{"compound": "Ga3PAsSb", "space_group": "#44", "method": "DFT (PBEsol)", "conventional cell volume (12 atoms) [Å³]": 283.1}
{"compound": "In2SnBr6", "space_group": "#14", "method": "r²SCAN+rVV10", "cell volume [Å³]": 1284, "number of atoms in the cell": 36}
{"compound": "SmAu2Si2", "space_group": "#139", "method": "r2SCAN meta-GGA", "conventional cell volume (10 atoms) [Å³]": 187.0, "volume per atom [Å³]": 18.70}
{"compound": "ordered NaGa0.5Al0.5O2", "space_group": "#82", "method": "WC", "unit cell volume (16 atoms) [Å³]": 202.9}
{"compound": "Ta2W3", "space_group": "#69", "method": "EAM (force field)", "volume of the conventional unit cell [Å³]": 332.2, "number of atoms in the cell": 20}
{"compound": "Mg2Rh2Zn", "space_group": "#127", "method": "PET-OMat-S (machine-learned potential)", "volume of the conventional unit cell [Å³]": 165.7, "number of atoms in the cell": 10}
{"compound": "Nb3Al3Si2C4", "space_group": "P-3m1", "method": "PET-OMat-S (machine-learned potential)", "unit cell volume (12 atoms) [Å³]": 150.6}
{"compound": "K2NiPdF6", "space_group": "I4/m", "method": "r²SCAN+U", "unit cell volume [Å³]": 281.8, "number of formula units Z": 2, "volume per atom [Å³]": 14.09}
{"compound": "LiAg2Al2", "space_group": "#129", "method": "SevenNet-l3i5 (machine-learned potential)", "cell volume (10 atoms) [Å³]": 193.5, "volume per atom [Å³]": 19.35}
{"compound": "Cd2AsCl", "space_group": "#160", "method": "PBE+D3(BJ)", "unit cell volume (hexagonal axes) [Å³]": 353.8, "number of atoms in the cell": 12}
{"compound": "CeAsS", "space_group": "#129", "method": "DFT (PBE)", "unit cell volume [Å³]": 131.8, "number of formula units Z": 2}
{"compound": "ordered In0.4Ga0.6P0.4As0.6", "space_group": "#44", "method": "DFT (PBEsol)", "conventional cell volume [Å³]": 474.0, "number of atoms in the cell": 20}